{"formula": "Na3Pa2ZrTe6", "sg": "C2/m, monoclinic", "xc": "r2SCAN+rVV10", "avg. Bader charge (Na) [e]": 0.85, "avg. Bader charge (Pa) [e]": 1.73, "avg. Bader charge (Zr) [e]": 1.51, "avg. Bader charge (Te) [e]": -1.25}
{"formula": "FeCu6Zn12", "sg": "R-3, rhombohedral", "xc": "r2SCAN", "avg. Bader charge (Fe) [e]": 0.19, "avg. Bader charge (Cu) [e]": -0.24, "avg. Bader charge (Zn) [e]": 0.11}
{"formula": "Hf5Ru6Al", "sg": "Immm, orthorhombic", "xc": "r2SCAN", "avg. Bader charge (Hf) [e]": 1.59, "avg. Bader charge (Ru) [e]": -1.58, "avg. Bader charge (Al) [e]": 1.51}
{"formula": "Sc8AsP3Te3", "sg": "R-3m, rhombohedral", "xc": "r2SCAN", "avg. Bader charge (Sc) [e]": 1.53, "avg. Bader charge (As) [e]": -1.80, "avg. Bader charge (P) [e]": -2.08, "avg. Bader charge (Te) [e]": -1.40}
{"formula": "langasite-type La3Ga5ZrO14", "xc": "r2SCAN", "avg. Bader charge (La) [e]": 2.24, "avg. Bader charge (Ga) [e]": 1.92, "avg. Bader charge (Zr) [e]": 2.66, "avg. Bader charge (O) [e]": -1.36}
{"formula": "Ba2YScTe5", "sg": "Cmc21, orthorhombic", "xc": "r2SCAN+rVV10", "avg. Bader charge (Ba) [e]": 1.41, "avg. Bader charge (Y) [e]": 1.87, "avg. Bader charge (Sc) [e]": 1.68, "avg. Bader charge (Te) [e]": -1.27}
{"formula": "ordered Hf0.75Ti0.25", "sg": "Imm2, orthorhombic", "xc": "r2SCAN", "avg. Bader charge (Hf) [e]": -0.16, "avg. Bader charge (Ti) [e]": 0.49}
{"formula": "C2H16N4O18P2U2", "sg": "P-1, triclinic", "xc": "r2SCAN+rVV10", "avg. Bader charge (N) [e]": -0.12, "avg. Bader charge (H) [e]": 0.29, "avg. Bader charge (U) [e]": 3.10, "avg. Bader charge (C) [e]": 0.31, "avg. Bader charge (P) [e]": 3.67, "avg. Bader charge (O) [e]": -1.02}
{"formula": "Sc2Ir5Ge", "sg": "Pbam, orthorhombic", "xc": "r2SCAN", "avg. Bader charge (Sc) [e]": 1.63, "avg. Bader charge (Ir) [e]": -0.72, "avg. Bader charge (Ge) [e]": 0.34}
{"formula": "Co5Al", "sg": "C2/m", "xc": "r2SCAN", "avg. Bader charge (Co) [e]": -0.37, "avg. Bader charge (Al) [e]": 1.86}
{"formula": "Sr3Ag3Zn8", "sg": "Immm, orthorhombic", "xc": "r2SCAN", "avg. Bader charge (Sr) [e]": 1.34, "avg. Bader charge (Ag) [e]": -0.51, "avg. Bader charge (Zn) [e]": -0.31}
{"formula": "AuPaBr6", "sg": "P-1, triclinic", "xc": "r2SCAN+rVV10", "avg. Bader charge (Au) [e]": 0.22, "avg. Bader charge (Pa) [e]": 2.41, "avg. Bader charge (Br) [e]": -0.44}